Computed values

At the r2SCAN with HSE06 band edges level, Ga_Zn in Ga1 N1 O2 Zn2 in Cmc2_1, #36 (chemical potentials set by the host's decomposition products) (remark: further charges may be stable) shows a ΔE_f(q = +1) with the Fermi energy at the VBM of -2.16 eV and a ΔE_f(q = 0) with the Fermi energy at the VBM of 0.45 eV.
According to r2SCAN+rVV10 with HSE06 band edges, Ga_Be in SiS2-type BeCl2 (in the growth regime where the defect forms most readily) has a ΔE_f(q = +1) with the Fermi energy at the VBM of -2.01 eV, a ΔE_f(q = 0) with the Fermi energy at the VBM of 1.68 eV, a ΔE_f(q = -1) with the Fermi energy at the VBM of 5.90 eV and a ΔE_f(q = -2) with the Fermi energy at the VBM of 13.82 eV.
According to r2SCAN with HSE06 band edges, N vacancy in Zn2VN3 in Cmc21 (site 8b at 0.15 0.18 0.39, in equilibrium with the phases into which the crystal would decompose) has a ΔE_f(q = +3) with the Fermi energy at the VBM of -0.63 eV, a ΔE_f(q = +2) with the Fermi energy at the VBM of -0.49 eV, a ΔE_f(q = +1) with the Fermi energy at the VBM of 0.31 eV and a ΔE_f(q = 0) with the Fermi energy at the VBM of 2.05 eV.
According to r2SCAN with HSE06 band edges, Al_Si in O5 Si1 Sr1 Ti1 in C2/c, #15 (in the growth regime where the defect forms most readily) has a ΔE_f(q = +3) with the Fermi energy at the VBM of -0.86 eV, a ΔE_f(q = +1) with the Fermi energy at the VBM of 1.36 eV, a ΔE_f(q = 0) with the Fermi energy at the VBM of 1.86 eV and a ΔE_f(q = -1) with the Fermi energy at the VBM of 2.94 eV.
At the r2SCAN with HSE06 band edges level, F on Se's site in Zn5Se4S in R3m (site 3a at 0 0 0.15, in the growth that favours it most) shows a ΔE_f(q = +1) with the Fermi energy at the VBM of -0.11 eV and a ΔE_f(q = -1) with the Fermi energy at the VBM of 3.68 eV.
At the r2SCAN with HSE06 band edges level, Pr_Mg in Mg3 N4 W1 in Pmn2_1, #31 (2a position (0, 0.16, 0), optimal growth conditions for forming this defect) shows a ΔE_f(q = +1) with the Fermi energy at the VBM of -1.67 eV, a ΔE_f(q = 0) with the Fermi energy at the VBM of 2.08 eV and a ΔE_f(q = -1) with the Fermi energy at the VBM of 6.36 eV.
At the r2SCAN with HSE06 band edges level, Tb vacancy in TbBi2O4Br in P4/mmm (in the growth that favours it most) (remark: further charges may be stable) shows a ΔE_f(q = -3) with the Fermi energy at the VBM of 8.31 eV.
According to r2SCAN+rVV10 with HSE06 band edges, As_i in As2 Se3 in Pnma, #62 (in the growth regime where the defect forms most readily) (remark: further charges may be stable; The perfect crystal gains by a distortion that a defect or a carrier set off in another calculation, so it is probably unstable at 0 K, and these numbers are for the undistorted form) has a ΔE_f(q = +3) with the Fermi energy at the VBM of -1.23 eV and a ΔE_f(q = +1) with the Fermi energy at the VBM of 0.49 eV.
At the r2SCAN+rVV10 with HSE06 band edges level, Li_Sr in rock-salt SrS in Fm-3m, #225 (in the growth regime where the defect forms most readily) shows a ΔE_f(q = +1) with the Fermi energy at the VBM of 1.63 eV, a ΔE_f(q = 0) with the Fermi energy at the VBM of 1.66 eV and a ΔE_f(q = -1) with the Fermi energy at the VBM of 2.29 eV.
At the r2SCAN with HSE06 band edges level, Al_Ti in Ca2 O10 Si2 Ti1 Zr1 in P-1, #2 (in the growth regime where the defect forms most readily) shows a ΔE_f(q = 0) with the Fermi energy at the VBM of 1.73 eV and a ΔE_f(q = -1) with the Fermi energy at the VBM of 3.04 eV.
According to r2SCAN+rVV10 with HSE06 band edges, Ni_As in As3 Sb1 Se6 in P2_1/m, #11 (Wyckoff position 2e (0.59, 0.25, 0.63), at the chemical potential limit most favorable to the defect) has a ΔE_f(q = +1) with the Fermi energy at the VBM of 0.68 eV, a ΔE_f(q = 0) with the Fermi energy at the VBM of 0.68 eV, a ΔE_f(q = -1) with the Fermi energy at the VBM of 0.85 eV, a ΔE_f(q = -2) with the Fermi energy at the VBM of 2.06 eV and a ΔE_f(q = -3) with the Fermi energy at the VBM of 2.71 eV.
According to r2SCAN with HSE06 band edges, Va_O in La5 N1 O2 S4 in C2/m, #12 (Wyckoff position 4i (0.5, 0, 0.09), at the chemical potential limit that most favours the defect) (remark: further charges may be stable) has a ΔE_f(q = +2) with the Fermi energy at the VBM of -2.31 eV, a ΔE_f(q = +1) with the Fermi energy at the VBM of -0.99 eV and a ΔE_f(q = 0) with the Fermi energy at the VBM of 1.15 eV.